r2SCAN+rVV10 predicts that Cl8 Pa2 S1 (C2/m, #12) has a ΔE_hull of 58 meV per atom, an energy of cohesion of 4.53 eV/atom, a density of 3.41 g/cm3 and a formation energy with SOC of -2.063 eV/atom.
r2SCAN+rVV10 predicts that CaPb4S5 (Immm) has a ΔE_hull of 10 meV per atom, an energy of cohesion of 4.02 eV/atom, a density of 6.67 g/cm3 and a formation energy with SOC of -0.926 eV/atom.
r2SCAN+rVV10 gives C13H15CuN3O5 (Pc, #7) a ΔE_hull of 196 meV per atom, an energy of cohesion of 4.87 eV/atom and a density of 1.70 g/cm3.
r2SCAN+rVV10 gives AuUI6 (C2/m) a ΔE_hull of 33 meV per atom, an energy of cohesion of 2.96 eV/atom, a density of 6.32 g/cm3 and a formation energy with SOC of -0.640 eV/atom.